Calculated properties

When hexagonal NbN (10-11) grown on orthorhombic Ir<sub>2</sub>Si (001) is calculated with r2SCAN+rVV10, the separation work is 4.49 J/m², the minimum atom–atom distance between film and substrate is 2.34 angstrom and the work function of NbN minus that of Ir<sub>2</sub>Si is -0.87 eV. We ran hybrid DFT (HSE06) on vanadium on the Na site in NaVO<sub>2</sub>F<sub>2</sub> (P2<sub>1</sub>, no. 4) and found that its (+4/+3) defect level above the top of the valence band is 0.64 eV, its (+4/+3) defect level below the bottom of the conduction band is 3.22 eV, its (+3/+2) defect level above the top of the valence band is 2.14 eV and its (+3/+2) defect level below the bottom of the conduction band is 1.72 eV.